First-principles data

CoFe3 in R-3m by r2SCAN -> E_above_hull 29 meV atom⁻¹, cohesion energy 4.78 eV per atom, DOS at EF 0.32 per eV per atom, unrenormalised electronic heat capacity coefficient 3.00 mJ/(mol K²), ρ 8.19 g/cm^3
WSi2O7 in C2 by PET-MAD, harmonic, at constant volume, on a structure that the potential relaxed and DFT didn't -> constant-volume heat capacity CV at 298 K (MLIP, harmonic approximation) 165 J/(mol K)